With r²SCAN, we obtain for AgBi2Se3F (P21/m) an EFG Vzz (Ag) of 3.26 ×10²¹ V/m², an Ag quadrupolar asymmetry parameter ηQ of 0.90, an EFG Vzz (F) of -5.00 ×10²¹ V/m² and a F quadrupolar asymmetry parameter ηQ of 0.35.
With r²SCAN, we obtain for GaCu3Ti (Cmcm) an EFG Vzz (Ti) of 0.12 ×10²¹ V/m², a Ti quadrupolar asymmetry parameter ηQ of 0.25, a Ti quadrupolar coupling constant CQ (absolute value) of 0.746 MHz, a highest Ti NQR frequency of 0.159 MHz, an EFG Vzz (Ga) of 4.05 ×10²¹ V/m² and a Ga quadrupolar asymmetry parameter ηQ of 0.33.
Calculations on FeV2O6 (C2/c) with r2SCAN+U yield an EFG Vzz (Fe) of 18.8 ×10²¹ V/m², a Fe quadrupolar asymmetry parameter ηQ of 0.30, an EFG Vzz (V) of -3.92 ×10²¹ V/m², a V quadrupolar asymmetry parameter ηQ of 0.30, a V quadrupolar coupling constant CQ (absolute value) of 4.93 MHz and a highest V NQR frequency of 1.05 MHz.
With r²SCAN, we obtain for ZnScSi (P63/mmc) an EFG Vzz (Sc) of -1.33 ×10²¹ V/m², a Sc quadrupolar asymmetry parameter ηQ of 0.00, a Sc quadrupolar coupling constant CQ (absolute value) of 7.10 MHz, a highest Sc NQR frequency of 1.52 MHz, an EFG Vzz (Zn) of 4.89 ×10²¹ V/m² and a Zn quadrupolar asymmetry parameter ηQ of 0.00.
With r²SCAN, we obtain for MgNi4Zn3 (P4/mmm) an EFG Vzz (Mg) of -0.37 ×10²¹ V/m², a Mg quadrupolar asymmetry parameter ηQ of 0.00, a Mg quadrupolar coupling constant CQ (absolute value) of 1.76 MHz, a highest Mg NQR frequency of 0.529 MHz, an EFG Vzz (Ni) of 1.68 ×10²¹ V/m² and a Ni quadrupolar asymmetry parameter ηQ of 0.26.
Calculations on In2Cu5S7 (C2) with r²SCAN yield an EFG Vzz (In) of 3.32 ×10²¹ V/m², an In quadrupolar asymmetry parameter ηQ of 0.37, an In quadrupolar coupling constant CQ (absolute value) of 61.9 MHz and a highest In NQR frequency of 10.2 MHz.
With r²SCAN, we obtain for ThTl3F7 (Cm) an EFG Vzz (Th) of 5.60 ×10²¹ V/m², a Th quadrupolar asymmetry parameter ηQ of 0.48, a Th quadrupolar coupling constant CQ (absolute value) of 421 MHz and a highest Th NQR frequency of 121 MHz.
Calculations on Sc3ZnIn (Cmcm) with r²SCAN yield an EFG Vzz (Zn) of -1.81 ×10²¹ V/m², a Zn quadrupolar asymmetry parameter ηQ of 0.05, a Zn quadrupolar coupling constant CQ (absolute value) of 5.33 MHz, a highest Zn NQR frequency of 1.60 MHz, an EFG Vzz (In) of -1.11 ×10²¹ V/m² and an In quadrupolar asymmetry parameter ηQ of 0.29.
With r2SCAN+rVV10, we obtain for Cs3In2Cl9 (R-3c) an EFG Vzz (Cs) of 1.78 ×10²¹ V/m², a Cs quadrupolar asymmetry parameter ηQ of 0.14, a Cs quadrupolar coupling constant CQ (absolute value) of 0.147 MHz, a highest Cs NQR frequency of 0.032 MHz, an EFG Vzz (In) of 4.85 ×10²¹ V/m² and an In quadrupolar asymmetry parameter ηQ of 0.00.
With r²SCAN, we obtain for ZnPt4La2Ge3 (P-4m2) an EFG Vzz (La) of -2.40 ×10²¹ V/m², a La quadrupolar asymmetry parameter ηQ of 0.71, a La quadrupolar coupling constant CQ (absolute value) of 11.9 MHz, a highest La NQR frequency of 2.42 MHz, an EFG Vzz (Zn) of 1.80 ×10²¹ V/m² and a Zn quadrupolar asymmetry parameter ηQ of 0.00.
Calculations on Ga2La3Ca (Pmc21) with r²SCAN yield an EFG Vzz (Ca) of 0.39 ×10²¹ V/m², a Ca quadrupolar asymmetry parameter ηQ of 0.02, a Ca quadrupolar coupling constant CQ (absolute value) of 0.387 MHz and a highest Ca NQR frequency of 0.083 MHz.
Calculations on Sr3Mg2Au4Ga2 (P-3m1) with r²SCAN yield an EFG Vzz (Mg) of -0.12 ×10²¹ V/m², a Mg quadrupolar asymmetry parameter ηQ of 0.00, a Mg quadrupolar coupling constant CQ (absolute value) of 0.597 MHz, a highest Mg NQR frequency of 0.179 MHz, an EFG Vzz (Ga) of 11.5 ×10²¹ V/m² and a Ga quadrupolar asymmetry parameter ηQ of 0.00.
With r²SCAN, we obtain for MgHfPd2Bi2 (I-42d) an EFG Vzz (Bi) of -13.6 ×10²¹ V/m², a Bi quadrupolar asymmetry parameter ηQ of 0.54, a Bi quadrupolar coupling constant CQ (absolute value) of 139 MHz and a highest Bi NQR frequency of 22.6 MHz.
Calculations on MgRhIn4 (Pmma) with r²SCAN yield an EFG Vzz (Mg) of -1.77 ×10²¹ V/m², a Mg quadrupolar asymmetry parameter ηQ of 0.38, a Mg quadrupolar coupling constant CQ (absolute value) of 8.54 MHz and a highest Mg NQR frequency of 2.49 MHz.
Calculations on LaLiS2 (P21/c) with r²SCAN yield an EFG Vzz (Li) of 0.093 ×10²¹ V/m², a Li quadrupolar asymmetry parameter ηQ of 0.74, a Li quadrupolar coupling constant CQ (absolute value) of 0.090 MHz, a highest Li NQR frequency of 0.049 MHz, an EFG Vzz (La) of -4.15 ×10²¹ V/m² and a La quadrupolar asymmetry parameter ηQ of 0.96.
Calculations on In5PtCa (P4/mmm) with r²SCAN yield an EFG Vzz (Ca) of 0.51 ×10²¹ V/m², a Ca quadrupolar asymmetry parameter ηQ of 0.00, a Ca quadrupolar coupling constant CQ (absolute value) of 0.502 MHz and a highest Ca NQR frequency of 0.108 MHz.
Calculations on ZrFePt6 (P4/mmm) with r²SCAN yield an EFG Vzz (Zr) of -0.23 ×10²¹ V/m², a Zr quadrupolar asymmetry parameter ηQ of 0.30, a Zr quadrupolar coupling constant CQ (absolute value) of 0.981 MHz, a highest Zr NQR frequency of 0.289 MHz and an EFG Vzz (Fe) of -1.36 ×10²¹ V/m².
With r²SCAN, we obtain for SrAgIn3 (Cmcm) an EFG Vzz (Sr) of 2.73 ×10²¹ V/m², a Sr quadrupolar asymmetry parameter ηQ of 0.02, a Sr quadrupolar coupling constant CQ (absolute value) of 20.1 MHz, a highest Sr NQR frequency of 3.35 MHz, an EFG Vzz (Ag) of -4.78 ×10²¹ V/m² and an Ag quadrupolar asymmetry parameter ηQ of 0.29.
Calculations on Mg8Ag2In (Imm2) with r²SCAN yield an EFG Vzz (Ag) of 2.66 ×10²¹ V/m², an Ag quadrupolar asymmetry parameter ηQ of 0.43, an EFG Vzz (In) of -3.07 ×10²¹ V/m², an In quadrupolar asymmetry parameter ηQ of 0.05, an In quadrupolar coupling constant CQ (absolute value) of 57.2 MHz and a highest In NQR frequency of 9.54 MHz.
With r2SCAN+rVV10, we obtain for C14H15NO3S (P21) an EFG Vzz (N) of -9.84 ×10²¹ V/m², a N quadrupolar asymmetry parameter ηQ of 0.32, a N quadrupolar coupling constant CQ (absolute value) of 4.86 MHz, a highest N NQR frequency of 4.03 MHz, an EFG Vzz (S) of 3.46 ×10²¹ V/m² and a S quadrupolar asymmetry parameter ηQ of 0.32.
Calculations on padmaite (PdBiSe) with r²SCAN yield an EFG Vzz (Bi) of 64.1 ×10²¹ V/m², a Bi quadrupolar asymmetry parameter ηQ of 0.00, a Bi quadrupolar coupling constant CQ (absolute value) of 654 MHz, a highest Bi NQR frequency of 109 MHz, an EFG Vzz (Se) of 4.10 ×10²¹ V/m² and a Se quadrupolar asymmetry parameter ηQ of 0.00.
Calculations on Ti2V3Al2 (C2/m) with r²SCAN yield an EFG Vzz (Ti) of -1.58 ×10²¹ V/m², a Ti quadrupolar asymmetry parameter ηQ of 0.92, a Ti quadrupolar coupling constant CQ (absolute value) of 9.46 MHz, a highest Ti NQR frequency of 1.84 MHz, an EFG Vzz (Al) of 1.02 ×10²¹ V/m² and an Al quadrupolar asymmetry parameter ηQ of 0.58.
Calculations on Np2MnNa3Se6 (C2/m) with r2SCAN+rVV10 yield an EFG Vzz (Mn) of 0.44 ×10²¹ V/m², a Mn quadrupolar asymmetry parameter ηQ of 0.25, a Mn quadrupolar coupling constant CQ (absolute value) of 3.54 MHz and a highest Mn NQR frequency of 1.05 MHz.
Calculations on Ba2Zn4Ga (P21/m) with r²SCAN yield an EFG Vzz (Ga) of 4.08 ×10²¹ V/m², a Ga quadrupolar asymmetry parameter ηQ of 0.43, a Ga quadrupolar coupling constant CQ (absolute value) of 16.9 MHz and a highest Ga NQR frequency of 8.69 MHz.